{"compound": "BaNiF4", "space_group": "Cmc21", "method": "r²SCAN+U", "heat capacity Cv at 50 K [J/(mol K)]": 30.6, "heat capacity Cv at 100 K [J/(mol K)]": 72.6, "heat capacity Cv at 200 K [J/(mol K)]": 116.4, "heat capacity Cv at 298 K [J/(mol K)]": 132.0, "heat capacity Cv at 600 K [J/(mol K)]": 144.6, "heat capacity Cv at 1000 K [J/(mol K)]": 147.6}
{"compound": "LuBi2O4I", "space_group": "P4/mmm", "method": "DFT-r2SCAN", "heat capacity Cv at 50 K [J/(mol K)]": 56.8, "heat capacity Cv at 100 K [J/(mol K)]": 100.0, "heat capacity Cv at 200 K [J/(mol K)]": 149.6, "heat capacity Cv at 298 K [J/(mol K)]": 172.0, "heat capacity Cv at 600 K [J/(mol K)]": 192.0, "heat capacity Cv at 1000 K [J/(mol K)]": 196.8}
{"compound": "monoclinic BaSrCuO₃", "space_group": "C2/m", "method": "DFT-r2SCAN", "heat capacity Cv at 50 K [J/(mol K)]": 27.6, "heat capacity Cv at 100 K [J/(mol K)]": 69.0, "heat capacity Cv at 200 K [J/(mol K)]": 113.4, "heat capacity Cv at 298 K [J/(mol K)]": 130.8, "heat capacity Cv at 600 K [J/(mol K)]": 144.6, "heat capacity Cv at 1000 K [J/(mol K)]": 147.6}
{"compound": "monoclinic TeSe₂", "space_group": "C2", "method": "r²SCAN+rVV10", "heat capacity Cv at 50 K [J/(mol K)]": 36.3, "heat capacity Cv at 100 K [J/(mol K)]": 58.2, "heat capacity Cv at 200 K [J/(mol K)]": 69.9, "heat capacity Cv at 298 K [J/(mol K)]": 72.6, "heat capacity Cv at 600 K [J/(mol K)]": 74.1, "heat capacity Cv at 1000 K [J/(mol K)]": 74.7}